Calculated properties

When Zr4Au2ZnHg [Cmmm] is calculated with r2SCAN meta-GGA, the volume of the unit cell is 314.1 Å³, the number of formula units Z is 2 and the volume per atom is 19.63 Å³.
We ran r2SCAN meta-GGA on K3CrMn2P3 [Cmme] and found that its cell volume V is 820.1 Å³ and its number of formula units Z is 4.
When Mg₂Ge₃O₈ [P6₃mc, #186] is calculated with rigid-ion Morse (force field), the cell volume (Z = 2) is 271.6 Å³.
We ran PBE0 on the radium barium dysprosium oxide RaBaDy₄O₈ [Pmc2₁, #26] and found that its cell volume V (Z = 2) is 441.3 Å³ and its volume per atom is 15.76 Å³.
When the gallium vanadium oxide GaV₃O₉ [P2₁/m, #11] is calculated with HSE06 hybrid DFT, the cell volume (26 atoms) is 265.5 Å³.
We ran DFT (PBEsol) on In₆NP₄As [P3m1, #156] and found that its conventional cell volume is 289.3 Å³ and its number of atoms in the cell is 12.
When La₄SbP₂Te [P2/m, #10] is calculated with DFT-LDA, the volume of the unit cell is 234.7 Å³ and the number of atoms in the cell is 8.
We ran GFN1-xTB (tight binding) on Ge₂Sn [P3m1, #156] and found that its unit cell volume (Z = 2) is 161.5 Å³.
We ran DFT (PBE) on the strontium hafnium niobium oxide Sr₂HfNbO₆ [P4/mmm, #123] and found that its unit cell volume (10 atoms) is 138.6 Å³.
When the Pt-Ga compound PtGa [P2₁3, #198] is calculated with r2SCAN meta-GGA, the unit cell volume is 119.2 Å³ and the number of formula units Z is 4.
When CdMnS2 [P3m1] is calculated with DFT (PBEsol) (remark: not the ground state), the volume of the unit cell (4 atoms) is 91.78 Å³ and the volume per atom is 22.95 Å³.
When wurtzite GaP is calculated with r2SCAN meta-GGA, the unit cell volume (Z = 2) is 81.01 Å³.
We ran BEEF-vdW on the sodium germanide Na₅Ge₂ [R3̄m, #166] and found that its cell volume (hexagonal axes) is 520.6 Å³, its number of formula units Z is 3 and its volume per atom is 24.79 Å³.
We ran MACE-MPA-0+D3(BJ) (machine-learned potential) on B₂NP [P6̄m2, #187] and found that its volume of the conventional unit cell (Z = 1) is 46.25 Å³.
When Zn₃Se₂Te [P6₃mc, #186] is calculated with Stillinger-Weber (force field), the cell volume V (Z = 2) is 296.9 Å³.
When the silver rhenium chloride Ag₃ReCl₈ [C222, #21] is calculated with r2SCAN+rVV10, the volume of the conventional unit cell (Z = 2) is 591.4 Å³ and the volume per atom is 24.64 Å³.
When the tantalum zinc aluminum germanide Ta₂Zn₃Al₁₄Ge [P4/nmm, #129] is calculated with r2SCAN meta-GGA, the volume of the unit cell is 629.2 Å³ and the number of formula units Z is 2.
We ran r2SCAN+U on B-V₂O₅ [C2/c, #15] and found that its unit-cell volume is 285.6 Å³ and its number of atoms in the cell is 28.
When WC-type HfS [P6̄m2, #187] is calculated with DFT-LDA, the cell volume (2 atoms) is 32.61 Å³ and the volume per atom is 16.31 Å³.
We ran DFT (PBEsol) on the Co-Cu compound Co₄Cu₅ [I4/mmm, #139] and found that its conventional cell volume is 196.3 Å³, its number of formula units Z is 2 and its volume per atom is 10.90 Å³.
When the zirconium titanium nickel telluride ZrTiNi₄Te₆ [Pm, #6] is calculated with r2SCAN+D3(BJ), the unit cell volume is 275.1 Å³, the number of formula units Z is 1 and the volume per atom is 22.92 Å³.
We ran DFT (PBEsol) on alpha-AlLiO₂ and found that its unit-cell volume (hexagonal axes, 12 atoms) is 97.97 Å³.
When B20 CoGe is calculated with DFT (PBE), the cell volume V (8 atoms) is 99.62 Å³.
When SiP [R3m, #160] is calculated with rev-vdW-DF2, the unit cell volume (hexagonal axes) is 245.4 Å³, the number of atoms in the cell is 12 and the volume per atom is 20.45 Å³.